Calculated properties

At the r²SCAN level, CaNi2Si2 (#129) shows a field gradient Vzz (Ca) of 1.06 ×10²¹ V/m², a field gradient's asymmetry (Ca) of 0.00, a quadrupole coupling size (Ca) of 1.05 MHz and a highest NQR line (Ca) of 0.224 MHz.